DFT results

AgCrZrS4 (P2/m); r2SCAN; effective mass of electrons: 0.68 mₑ
LaH$_{2}$Br (R$\bar{3}$m, rhombohedral), +1.5% shear strain between [11-20] and [0001]; r2SCAN+D3(BJ); effective mass of electrons: 2.37 mₑ
RbCsCN$_{2}$ (Cm, monoclinic); r2SCAN; effective mass of electrons: 0.59 mₑ
Cs$_{4}$H$_{4}$TeS$_{3}$ (Cm, monoclinic); PBEsol; effective mass of electrons: 0.46 mₑ
Np$_{3}$PaRb$_{3}$S$_{8}$ (R$\bar{3}$m, rhombohedral); r2SCAN+rVV10; effective mass of electrons: 0.62 mₑ
ScGaAlN3 (P-3m1); LDA; effective mass of electrons: 0.35 mₑ
CdLi$_{2}$SiS$_{2}$Se$_{2}$ (C2, monoclinic); LDA; effective mass of electrons: 0.21 mₑ
GaBa$_{2}$SbO$_{6}$ (Fm$\bar{3}$m, cubic); HSE06; effective mass of electrons: 0.20 mₑ